| Crystal | Space group | Method | Crystallographic density D_x [g cm⁻³] | E_coh per atom [eV per atom] | experiment |
|---|---|---|---|---|---|
| ScN | P63/mmc | r²SCAN | 4.29 | 6.46 | ScN (cubic, Fm-3m): density = 4.21 g/cm³ (theoretical (fully dense) density); ScN (rock-salt, Fm-3m): cohesive energy = 6.7 eV per atom |